DFT results

At the DFT (r2SCAN) level, Mn₂FeNi [P4/mmm, #123] shows a total magnetization of 1.93 μB per formula unit.

At the DFT (r2SCAN) level, Y₂TiN₃ [P6₃/mmc, #194] shows a net moment of 0.00 μB/formula unit.

According to vdW-DF-cx, Bi2ScO4Br [P4/mmm] has a total magnetic moment of 0.00 μB per formula unit.

At the DFT (r2SCAN) level, Zr₁₁Co₄Al₉ [Cmmm, #65] shows a net magnetic moment of 0.00 μB per formula unit.